ErSi (Cmcm, no. 63) by r²SCAN → ρ (I ∥ a) at room temperature 64 μΩ-cm, resistivity ρ$_{b}$ at room temperature 35 μΩ-cm, ρ$_{c}$(300 K) 11 μΩ-cm
Pt$_{2}$Ge (I4/mmm, no. 139) by r²SCAN → ρ (I ∥ a) at room temperature 6.9 μΩ-cm, ρ$_{c}$(300 K) 4.5 μΩ-cm
SnPtLa (P-62m, no. 189) by r²SCAN → ρ (I ∥ a) at room temperature 78 μΩ-cm, ρ$_{c}$(300 K) 36 μΩ-cm
MoIr3 (P63/mmc) by PBEsol + SOC → ρ (I ∥ a) at room temperature 16 μΩ-cm, ρ$_{c}$(300 K) 16 μΩ-cm